Simulation summary

r²SCAN gives KAl(SO4)2 (P-3m1) a conventional cell volume of 162.7 Å³ and a number of formula units Z of 1.

rSCAN predicts that MgZnO2 (P3m1, no. 156) has a cell volume (4 atoms) of 47.03 Å³.

r²SCAN gives Li4Np3TiS8 (R-3m, no. 166) a unit cell volume (hexagonal axes) of 974.9 Å³ and a number of atoms in the cell of 48.

r2SCAN+U gives Rb2Ni3F8 (C2/m) a cell volume V of 412.4 Å³ and a number of formula units Z of 2.

r²SCAN gives GaB26As27 (I-4m2, no. 119) a volume of the conventional unit cell of 1509 Å³ and a number of formula units Z of 2.

MACE-MPA-0 (machine-learned potential) gives Hf2Al3 (Fdd2, no. 43) a unit cell volume (Z = 8) of 722.4 Å³.

r²SCAN predicts that Mg2Ga2Al4O11 (C2/m, no. 12) has a unit cell volume (Z = 2) of 357.6 Å³.

MACE-MPA-0 (machine-learned potential) gives NbAg3 (Fm-3m, no. 225) a cell volume V (Z = 4) of 292.1 Å³.

GGA-PBEsol gives Al3VO6 (R-3, no. 148) a cell volume (hexagonal axes) of 533.7 Å³ and a number of formula units Z of 6.

TM gives Ti2GaN (R-3m, no. 166) a cell volume (hexagonal axes) of 154.3 Å³, a number of formula units Z of 3 and a volume per atom of 12.86 Å³.

MACE-MPA-0 (machine-learned potential) predicts that MnZnTe2 (R-3m, no. 166) has a unit cell volume (hexagonal axes) of 290.8 Å³ and a number of atoms in the cell of 12.

HSE06+D3(BJ) predicts that Ba2CuZn (R3m, no. 160) has a volume of the conventional unit cell (hexagonal axes) of 424.3 Å³ and a number of formula units Z of 3.

r2SCAN+SOC gives Rb2CsKAg4S4 (C2/m, no. 12) a cell volume of 654.5 Å³ and a number of formula units Z of 2.

SevenNet-l3i5 (machine-learned potential) gives Sc5RuPd4 (P4/mmm, no. 123) a volume of the conventional unit cell of 178.8 Å³ and a number of atoms in the cell of 10.

r²SCAN predicts that Li3InO3 (P-31m, no. 162) has a unit-cell volume of 140.1 Å³ and a number of formula units Z of 2.

r²SCAN gives Rh3IrP4Te4 (R3, no. 146) a unit-cell volume (hexagonal axes, 36 atoms) of 669.2 Å³ and a volume per atom of 18.59 Å³.

GGA-PBE predicts that Eu2CrMnBi4 (Imm2, no. 44) has a volume of the conventional unit cell (16 atoms) of 449.2 Å³ and a volume per atom of 28.07 Å³.

HSE gives NiAs-type AlP (P63/mmc) a cell volume of 63.56 Å³, a number of formula units Z of 2 and a volume per atom of 15.89 Å³.

r2SCAN+U+rVV10 predicts that LiNiBr4 (P21/c, no. 14) has a cell volume V of 281.4 Å³, a number of atoms in the cell of 12 and a volume per atom of 23.45 Å³.

r²SCAN predicts that La4NiC (Cmcm, no. 63) has a unit cell volume (Z = 4) of 666.2 Å³ and a volume per atom of 27.76 Å³.

PET-MAD-S 1.6 (machine-learned potential) gives SrCa2Ga2 (I4/mmm, no. 139) a volume of the conventional unit cell of 309.1 Å³ and a number of atoms in the cell of 10.

GGA-PBEsol gives CaBiF6 (P-3, no. 147) a conventional cell volume of 519.7 Å³ and a number of formula units Z of 3.

GFN1-xTB (tight binding) gives GeSi2 (C2/m, no. 12) a conventional cell volume (12 atoms) of 272.9 Å³.

GGA-PBE gives antiperovskite CdCNi3 a cell volume V (Z = 1) of 57.60 Å³.